DFT results

[r²SCAN+rVV10] ZnSnSb2 (zinc tin antimonide) (space group P-4m2): DOS(EF) (with SOC) = 0.03 per eV per atom
[r²SCAN+rVV10] Ce2AsTe3 (space group P-4m2): DOS(EF) (with SOC) = 0.32 per eV per atom
[r²SCAN+rVV10] Y8Si3PTe3 (space group R-3m): DOS(EF) (with SOC) = 0.36 per eV per atom
[r2SCAN] IrY5Se4 (space group I4/mmm): DOS(EF) (with SOC) = 0.50 per eV per atom
[r2SCAN] Sn2Co2Y (space group P2_1/m): DOS(EF) (with SOC) = 0.50 per eV per atom
[r2SCAN] Nb4GeC2Sb (space group P-6m2): DOS(EF) (with SOC) = 0.55 per eV per atom
[r2SCAN] Sc4Sb3P (space group Cmmm): DOS(EF) (with SOC) = 0.15 per eV per atom
[r2SCAN] GaZnIrSc (space group F-43m): DOS(EF) (with SOC) = 0.30 per eV per atom
[r2SCAN] Au3Ba6N2 (space group I4/mmm): DOS(EF) (with SOC) = 0.53 per eV per atom
[r2SCAN] Au4Cu3Mg (space group Pmma): DOS(EF) (with SOC) = 0.30 per eV per atom
[r2SCAN] HfTi2P (space group Cmcm): DOS(EF) (with SOC) = 0.72 per eV per atom, cohesive energy with SOC = 5.62 eV per atom
[r2SCAN] Ba3TaNb4O15 (space group P4/mbm): DOS(EF) (with SOC) = 0.08 per eV per atom
[r2SCAN] Pt2LaBa (space group P4/mmm): DOS(EF) (with SOC) = 0.47 per eV per atom
[r2SCAN] SnSr3Ge3 (space group Cmcm): DOS(EF) (with SOC) = 0.35 per eV per atom
[r2SCAN] Mg6AgSn (space group P-6m2): DOS(EF) (with SOC) = 0.31 per eV per atom
[r2SCAN] RhTaCa (space group P4/nmm): DOS(EF) (with SOC) = 0.58 per eV per atom, cohesive energy with SOC = 5.28 eV per atom
[r2SCAN] Sn2FeY2 (space group C2/m): DOS(EF) (with SOC) = 0.54 per eV per atom
[r²SCAN+rVV10] WTaSeS3 (space group Pm): DOS(EF) (with SOC) = 0.35 per eV per atom
[r2SCAN] Bi2GaZr6 (space group P-62m): DOS(EF) (with SOC) = 0.33 per eV per atom
[r2SCAN] TaTiB4 (space group I-4m2): DOS(EF) (with SOC) = 0.22 per eV per atom, cohesive energy with SOC = 7.07 eV per atom
[r2SCAN] ZnAu4Mg2La (space group R-3m): DOS(EF) (with SOC) = 0.49 per eV per atom
[r2SCAN] RhTl2F8 (space group C2/m): DOS(EF) (with SOC) = 0.22 per eV per atom
[r2SCAN] Ni2SnBi (space group Pmmn): DOS(EF) (with SOC) = 0.57 per eV per atom
[r²SCAN+rVV10] kesterite ZnCu2GeTe4: DOS(EF) (with SOC) = 0.02 per eV per atom
[r2SCAN] Sn2PdNiLa (space group P4/nmm): DOS(EF) (with SOC) = 0.60 per eV per atom
[r²SCAN+rVV10] ZrPu3Rb4Se8 (space group R-3m): DOS(EF) (with SOC) = 0.86 per eV per atom
[r2SCAN] Rh3Ir2Pt (space group P4/mmm): DOS(EF) (with SOC) = 1.11 per eV per atom, cohesive energy with SOC = 5.66 eV per atom
[r2SCAN] Ta3Ni20B6 (space group Fm-3m): DOS(EF) (with SOC) = 0.63 per eV per atom, cohesive energy with SOC = 5.59 eV per atom
[r2SCAN] Au6Ba12N (space group R-3): DOS(EF) (with SOC) = 0.66 per eV per atom
[r2SCAN] La2Pt4AuSi3 (space group P-4m2): DOS(EF) (with SOC) = 0.45 per eV per atom
[r2SCAN] ZnIr6Co (space group C2/m): DOS(EF) (with SOC) = 0.70 per eV per atom, cohesive energy with SOC = 5.59 eV per atom
[r2SCAN] Heusler InTiAu2: DOS(EF) (with SOC) = 0.39 per eV per atom